Simulation summary

Mn4Pd4Pt5 (space group I4/m)
functional: DFT-PBEsol
remark: other calculations of this phase find no net moment
net moment per formula unit: 17.01 μB

RuPtTe4 (space group #31)
functional: DFT (r2SCAN)
magnetic moment: 0.00 μB per formula unit

LuYbGdO4 (space group #26)
functional: DFT (r2SCAN)
magnetic moment per formula unit: 0.00 μB

PdZrSb (space group #62)
functional: DFT-PBE
magnetic moment: 0.00 μB/formula unit

AlSc2Si (space group #225)
functional: DFT-PBE
net magnetic moment: 0.00 μB per formula unit

iron trifluoride (FeF3) (space group #155)
functional: DFT (r2SCAN)
magnetic moment: 0.00 μB/formula unit

silver antimony selenide (AgSbSe2) (space group #62)
functional: r²SCAN+D4
magnetic moment: 0.00 μB per formula unit

Co4Hf3MgSb4 (space group #215)
functional: DFT (r2SCAN)
remark: the magnetic order is undecided
total spin moment per formula unit: 1.54 μB

Np3ThO4Se4 (space group #107)
functional: DFT-PBEsol
remark: another spin order may be lower
net magnetic moment: 9.00 μB per formula unit

lithium metathiogermanate (Li2GeS3) (space group #44)
functional: DFT (r2SCAN)
net magnetic moment: 0.00 μB per formula unit

NaAg16Hg6RuSi8O32 (space group C2)
functional: r²SCANh
remark: the magnetic order is undecided
net magnetic moment: 3.00 μB per formula unit

Cu5Ba2Si2 (space group #63)
functional: DFT (r2SCAN)
total magnetic moment: 0.00 μB/formula unit